* tetragonal Mg2Cd3Se5 (I-4m2): GGA-PBEsol unit cell volume 546.1 Å³, number of formula units Z 2
* hexagonal Zn2AsI (P-6m2): GGA-PBEsol unit cell volume 86.93 Å³, number of atoms in the cell 4, volume per atom 21.73 Å³